{"compound": "Ca2MgSb2", "space_group": "Cmc21", "system": "holes", "method": "HSE06+SOC", "thermoelectric power at 300 K and a carrier density of 1e+18 cm⁻³ [μV K⁻¹]": 355, "thermoelectric power at 300 K and a carrier density of 1e+19 cm⁻³ [μV K⁻¹]": 173, "thermoelectric power at 300 K and a carrier density of 1e+20 cm⁻³ [μV K⁻¹]": 58}
{"compound": "CuSb2(311) surface", "space_group": "Fm-3m", "method": "r2SCAN+rVV10", "specific surface energy [J/m2]": 0.41}